Computed values

compound, space group, method, remark, result
tetragonal MnBeGeSiAs₄, #82, PBEsol, another spin order may be lower, net moment per formula unit 4.82 μB
In2GeSe, I-42d, r²SCAN+rVV10, -, net moment 0.00 μB/formula unit